DFT results

According to r2SCAN+D3(BJ), In2BiSbS2 in Cm has a cell volume V (Z = 2) of 358.0 Å³ and a volume per atom of 29.84 Å³.

At the rev-vdW-DF2 level, ordered SnS0.875Se0.125 in Fmm2 shows a cell volume V of 1571 Å³ and a number of atoms in the cell of 64.

At the vdW-DF3-opt2 level, GaFeN2 in P-4m2 shows a cell volume V (4 atoms) of 42.41 Å³.

According to PET-MAD-S 1.6 (machine-learned potential), ScTiB4 in P6/mmm has a cell volume V (Z = 1) of 55.14 Å³.

According to r2SCAN+rVV10, CsLuS2 in P6_3/mmc has a cell volume V (8 atoms) of 217.9 Å³.

At the r2SCAN level, BaCdIn3 in I-4m2 shows a cell volume V of 294.6 Å³ and a number of atoms in the cell of 10.

According to r2SCAN, ordered MgCuGa0.5Al0.5 in Cmcm has a cell volume V (24 atoms) of 368.4 Å³.

At the PBE+D3(BJ) level, MgCdSSe in P3m1 shows a cell volume V of 101.5 Å³ and a number of formula units Z of 1.

At the HSEsol level, Ba2SbBr in R-3m shows a cell volume V (hexagonal axes) of 491.3 Å³, a number of formula units Z of 3 and a volume per atom of 40.94 Å³.

According to PBEsol, Hf2ZrTaN4 in Cmmm has a cell volume V of 179.7 Å³ and a number of formula units Z of 2.

According to PBEsol, CGeSi3 in Imm2 has a cell volume V (Z = 4) of 318.2 Å³ and a volume per atom of 15.91 Å³.

At the LDA level, ZrCu2SiGe in Cmcm shows a cell volume V of 286.3 Å³ and a number of formula units Z of 4.